First-principles data

According to r²SCAN, the Zr-Cu-Zn compound Zr3Cu2Zn (Fd-3m) has a reflectance (450 nm) of 52 %, a reflectance (550 nm) of 64 %, a reflectance (633 nm) of 63 % and a reflectance (650 nm) of 62 %. At the r²SCAN level, Ti4SiC2 (Cmcm) shows a reflectance (450 nm) of 49 %, a reflectance (550 nm) of 48 %, a reflectance (633 nm) of 44 % and a reflectance (650 nm) of 44 %. According to r²SCAN, Nb3W2B6 (niobium tungsten boride) (Cmmm) has a reflectance (450 nm) of 46 %, a reflectance (550 nm) of 52 %, a reflectance (633 nm) of 56 % and a reflectance (650 nm) of 58 %. According to r²SCAN, the Ta-Mo-Mn compound Ta4Mo3Mn (P4/mmm) has a reflectance (450 nm) of 52 %, a reflectance (550 nm) of 53 %, a reflectance (633 nm) of 53 % and a reflectance (650 nm) of 54 %. At the r²SCAN level, the Sc-Ni-In-Sn compound Sc2NiIn2Sn4 (Cmmm) shows a reflectance (450 nm) of 59 %, a reflectance (550 nm) of 55 %, a reflectance (633 nm) of 55 % and a reflectance (650 nm) of 56 %. According to r²SCAN, Rh2IrSe6 (rhodium iridium selenide) (C2/m) has a reflectance (450 nm) of 51 %, a reflectance (550 nm) of 53 %, a reflectance (633 nm) of 49 % and a reflectance (650 nm) of 48 %. At the r²SCAN+rVV10 level, the Sr-Bi compound Sr2Bi3 (Pnna) shows a reflectance (450 nm) of 39 %, a reflectance (550 nm) of 44 %, a reflectance (633 nm) of 49 % and a reflectance (650 nm) of 50 %. According to r²SCAN, Sr4MgZn (P4/mmm) has a reflectance (450 nm) of 47 %, a reflectance (550 nm) of 63 %, a reflectance (633 nm) of 71 % and a reflectance (650 nm) of 71 %. At the r²SCAN level, the Pt-Ni-Sn compound Pt2NiSn (P4/mmm) shows a reflectance (450 nm) of 59 %, a reflectance (550 nm) of 68 %, a reflectance (633 nm) of 67 % and a reflectance (650 nm) of 66 %. At the r²SCAN level, Cs2AlU3O12 (R-3m) shows a reflectance (450 nm) of 17 %, a reflectance (550 nm) of 12 %, a reflectance (633 nm) of 10 % and a reflectance (650 nm) of 10 %. According to r²SCAN, YZr3 (P63/mmc) has a reflectance (450 nm) of 59 %, a reflectance (550 nm) of 59 %, a reflectance (633 nm) of 61 % and a reflectance (650 nm) of 61 %. According to r²SCAN, the Li-Pt-Al compound LiPt2Al (I4/mmm) has a reflectance (450 nm) of 57 %, a reflectance (550 nm) of 63 %, a reflectance (633 nm) of 67 % and a reflectance (650 nm) of 67 %. At the r²SCAN level, Ca2ScPt2 (C2/c) shows a reflectance (450 nm) of 37 %, a reflectance (550 nm) of 52 %, a reflectance (633 nm) of 59 % and a reflectance (650 nm) of 59 %. According to r²SCAN, BaPdP (P213) has a reflectance (450 nm) of 37 %, a reflectance (550 nm) of 39 %, a reflectance (633 nm) of 47 % and a reflectance (650 nm) of 46 %. At the r²SCAN level, the Y-Pd-Al compound Y2Pd2Al3 (C2/m) shows a reflectance (450 nm) of 49 %, a reflectance (550 nm) of 52 %, a reflectance (633 nm) of 58 % and a reflectance (650 nm) of 60 %. At the r²SCAN level, the Ti-Ta-Au compound TiTa2Au (P4mm) shows a reflectance (450 nm) of 48 %, a reflectance (550 nm) of 53 %, a reflectance (633 nm) of 55 % and a reflectance (650 nm) of 56 %. According to r²SCAN, the Ti-Au-Al compound Ti3AuAl2 (P4/mmm) has a reflectance (450 nm) of 51 %, a reflectance (550 nm) of 51 %, a reflectance (633 nm) of 51 % and a reflectance (650 nm) of 51 %. According to r²SCAN, MoAl3 (Immm) has a reflectance (450 nm) of 52 %, a reflectance (550 nm) of 52 %, a reflectance (633 nm) of 49 % and a reflectance (650 nm) of 48 %. According to r²SCAN, BaCd2F7 (barium cadmium fluoride) (I4/mmm) has a reflectance (450 nm) of 2 %, a reflectance (550 nm) of 2 %, a reflectance (633 nm) of 1 % and a reflectance (650 nm) of 1 %. According to r²SCAN, Hf3ZnAl2 (P4/mmm) has a reflectance (450 nm) of 48 %, a reflectance (550 nm) of 49 %, a reflectance (633 nm) of 52 % and a reflectance (650 nm) of 52 %. At the r²SCAN level, W2FeB2 (Immm) shows a reflectance (450 nm) of 50 %, a reflectance (550 nm) of 57 %, a reflectance (633 nm) of 58 % and a reflectance (650 nm) of 59 %. At the r²SCAN level, Ni6Si2B (P-62m) shows a reflectance (450 nm) of 48 %, a reflectance (550 nm) of 52 %, a reflectance (633 nm) of 51 % and a reflectance (650 nm) of 51 %. At the r²SCAN level, the V-Co-Pd compound V2Co9Pd (P4/mmm) shows a reflectance (450 nm) of 63 %, a reflectance (550 nm) of 64 %, a reflectance (633 nm) of 66 % and a reflectance (650 nm) of 66 %. At the r²SCAN level, AuSc4N3 (gold scandium nitride) (P6_3/mmc) shows a reflectance (450 nm) of 19 %, a reflectance (550 nm) of 23 %, a reflectance (633 nm) of 37 % and a reflectance (650 nm) of 39 %.